Task: estimate the r2SCAN + spin-orbit coupling result for MnNi5 (P4/mmm).
Answer: magnetic anisotropy constant -0.58 MJ/m³ and magnetic anisotropy energy -0.059 meV per magnetic atom

Task: estimate the DFT-r2SCAN result for Fe2Co3 (C2/m).
Answer: elastic constant (C11) 378 GPa, elastic constant (C12) 115 GPa, elastic constant (C13) 99.6 GPa, elastic constant (C22) 373 GPa, elastic constant (C23) 108 GPa and elastic constant (C33) 388 GPa

Task: estimate the r2SCAN+rVV10 with HSE06 band edges result for Cl on Se's site in In6Se7 (P21/m) (site 2e at 0.83 0.25 0.97, in the growth that favours it most) (remark: further charges may be stable).
Answer: formation energy with Fermi level at valence band top (charge +1) 0.03 eV and formation energy with Fermi level at valence band top (charge 0) 0.34 eV

Q: What does DFT-r2SCAN give for Pd5TlP (P4/mmm)?
A: The resistivity at 300 K is 14 μΩ cm.

Q: What does DFT-r2SCAN give for La3Au2 (C2/m)?
A: The states at Fermi level with spin-orbit coupling is 0.94 per eV per atom.

Task: estimate the r2SCAN+rVV10 result for K3La3PaS8 (R-3m).
Answer: volume 30 Å³/atom

Q: What does r2SCAN shifted to the HSE06 gap + spin-orbit coupling give for Pb4GeS5 (I4)?
A: The calculated onset above band gap is 0.00 eV, the onset of direct absorption at 10 per μm is 1.38 eV, the direct absorption at 589 nm is 32 per μm and the efficiency of an ideal solar cell 0.5 μm thick by direct absorption is 17.9 %.

Q: What does DFT-r2SCAN give for the (Ge_{Al} + N_{i}) complex in w-AlN (remark: the host may rearrange around Ge_Al–N_i(-4); Ge_Al–N_i(-4) may not be converged)?
A: The binding energy (positive if they attract) (Ge_Al(-1) + N_i(-3) → Ge_Al–N_i(-4)) is 0.55 eV.

Q: What does DFT-r2SCAN give for CuInSeS (Cc)?
A: The volume is 23 Å³/atom.

Task: estimate the r2SCAN+U result for SrCo2(AsO4)2 (R-3).
Answer: field gradient Vzz (Sr) 2.86 ×10²¹ V/m², field gradient's asymmetry (Sr) 0.00, quadrupole coupling size (Sr) 21.1 MHz, highest NQR line (Sr) 3.51 MHz, field gradient Vzz (Co) 10.5 ×10²¹ V/m² and field gradient's asymmetry (Co) 0.00

Q: What does dielectric-dependent PBE0 give for the a-Ga0.9Nb0.1O1.6/silicon insulator-semiconductor interface (remark: a learned potential made the glass; this method failed its lab check)?
A: The calculated insulator gap is 5.134 eV.

Task: estimate the DFT-r2SCAN result for α-MgH2 (P42/mnm).
Answer: highest phonon frequency 1517 cm-1, mean phonon frequency 757 cm-1, Debye temperature of the mean phonon frequency 1451 K, widest phonon gap 54 cm-1, zero point energy 140.7 meV/atom and isochoric specific heat at 298 K 1.30 J/(g K)